Simulation summary

formula, space group, case, theory, remark, ω_max(Γ) [cm-1]
SrAg5, F-43m, under 1 GPa pressure, LDA, without LO-TO splitting, 268